{"compound": "tetragonal BiCu₂GaSe₄", "space_group": "I-42m", "method": "r²SCAN+rVV10 and r²SCAN", "frequency of the most intense Raman mode [cm^-1]": 171, "percentage of the total Raman spectral area in the strongest line": 36, "Raman efficiency (strongest line) [×10⁻⁹ per cm per sr]": 9500, "Raman scattering efficiency dS/dΩ summed over all modes [×10⁻⁹ per cm per sr]": 27000, "average electronic dielectric constant": 10.67}
{"compound": "BaCuAsS4", "space_group": "I-4", "method": "r²SCAN+rVV10 and r²SCAN", "frequency of the most intense Raman mode [cm^-1]": 358, "percentage of the total Raman spectral area in the strongest line": 50, "Raman efficiency (strongest line) [×10⁻⁹ per cm per sr]": 19000, "Raman scattering efficiency dS/dΩ summed over all modes [×10⁻⁹ per cm per sr]": 38000, "average electronic dielectric constant": 6.37}
{"compound": "hexagonal W₃Se₂S₄", "space_group": "P-6m2", "method": "r²SCAN+rVV10 and r²SCAN", "frequency of the most intense Raman mode [cm^-1]": 350, "percentage of the total Raman spectral area in the strongest line": 43, "Raman efficiency (strongest line) [×10⁻⁹ per cm per sr]": 1600, "Raman scattering efficiency dS/dΩ summed over all modes [×10⁻⁹ per cm per sr]": 3600, "average electronic dielectric constant": 10.58}
{"compound": "orthorhombic ScSbTe₃", "space_group": "Pnma", "method": "r²SCAN+rVV10 and r²SCAN", "frequency of the most intense Raman mode [cm^-1]": 141, "percentage of the total Raman spectral area in the strongest line": 34, "Raman efficiency (strongest line) [×10⁻⁹ per cm per sr]": 46000, "Raman scattering efficiency dS/dΩ summed over all modes [×10⁻⁹ per cm per sr]": 140000, "average electronic dielectric constant": 12.83}
{"compound": "hexagonal ordered W₀.₂₅Mo₀.₇₅S₂", "space_group": "P-6m2", "method": "r²SCAN+rVV10 and r²SCAN", "frequency of the most intense Raman mode [cm^-1]": 415, "percentage of the total Raman spectral area in the strongest line": 27, "Raman efficiency (strongest line) [×10⁻⁹ per cm per sr]": 1100, "Raman scattering efficiency dS/dΩ summed over all modes [×10⁻⁹ per cm per sr]": 4200, "average electronic dielectric constant": 11.46}
{"compound": "orthorhombic CdC₂H₃PO₃·H₂O", "space_group": "Pmn2₁", "method": "r²SCAN+rVV10 and r²SCAN", "frequency of the most intense Raman mode [cm^-1]": 72, "percentage of the total Raman spectral area in the strongest line": 14, "Raman efficiency (strongest line) [×10⁻⁹ per cm per sr]": 110, "Raman scattering efficiency dS/dΩ summed over all modes [×10⁻⁹ per cm per sr]": 770, "average electronic dielectric constant": 2.80}
{"compound": "Ag2HgI4", "space_group": "I-4", "method": "r²SCAN+rVV10 and r²SCAN", "frequency of the most intense Raman mode [cm^-1]": 118, "percentage of the total Raman spectral area in the strongest line": 53, "Raman efficiency (strongest line) [×10⁻⁹ per cm per sr]": 3300, "Raman scattering efficiency dS/dΩ summed over all modes [×10⁻⁹ per cm per sr]": 6200, "average electronic dielectric constant": 5.24}
{"compound": "orthorhombic caesium permanganate", "space_group": "Pnma", "method": "r²SCAN", "frequency of the most intense Raman mode [cm^-1]": 936, "percentage of the total Raman spectral area in the strongest line": 34, "Raman efficiency (strongest line) [×10⁻⁹ per cm per sr]": 230, "Raman scattering efficiency dS/dΩ summed over all modes [×10⁻⁹ per cm per sr]": 670, "average electronic dielectric constant": 2.74}
{"compound": "fcc lanthanum(III) hydride", "method": "r²SCAN", "frequency of the most intense Raman mode [cm^-1]": 917}
{"compound": "olivine Er₂ZnS₄", "method": "r²SCAN", "frequency of the most intense Raman mode [cm^-1]": 292, "percentage of the total Raman spectral area in the strongest line": 15, "Raman efficiency (strongest line) [×10⁻⁹ per cm per sr]": 120, "Raman scattering efficiency dS/dΩ summed over all modes [×10⁻⁹ per cm per sr]": 810, "average electronic dielectric constant": 5.50}
{"compound": "tetragonal La₂Zr₂O₅Se₂", "space_group": "I4/mmm", "method": "r²SCAN", "frequency of the most intense Raman mode [cm^-1]": 478, "percentage of the total Raman spectral area in the strongest line": 39, "Raman efficiency (strongest line) [×10⁻⁹ per cm per sr]": 400, "Raman scattering efficiency dS/dΩ summed over all modes [×10⁻⁹ per cm per sr]": 1000, "average electronic dielectric constant": 5.37}
{"compound": "KLaGeS4", "space_group": "P21", "method": "r²SCAN+rVV10 and r²SCAN", "frequency of the most intense Raman mode [cm^-1]": 371, "percentage of the total Raman spectral area in the strongest line": 27, "Raman efficiency (strongest line) [×10⁻⁹ per cm per sr]": 540, "Raman scattering efficiency dS/dΩ summed over all modes [×10⁻⁹ per cm per sr]": 2000, "average electronic dielectric constant": 4.54}